InTeS₂ (No. 166) by DFT-r2SCAN → magnetic moment 0.0 μB per atom
Ti6Co5Zn (Immm) by DFT-r2SCAN → magnetic moment 0.4 μB per atom
RhFeAs₄ (No. 10) by DFT-r2SCAN → magnetic moment 0.0 μB per atom
NbPuCsO₆ (No. 74) by r²SCAN+U → magnetic moment 0.0 μB per atom
PbPd₃Fe (No. 139) by DFT-r2SCAN (remark: the magnetic order is undecided) → magnetic moment 0.0 μB per atom
AlSc₂Y (No. 71) by DFT-r2SCAN → magnetic moment 0.0 μB per atom
Sn₂InCo₃ (No. 191) by DFT-r2SCAN → magnetic moment 0.0 μB per atom
Co5Ni (Cmmm), +1.6% uniaxial strain along [100] by PBEsol+SOC → magnetic moment 1.5 μB per atom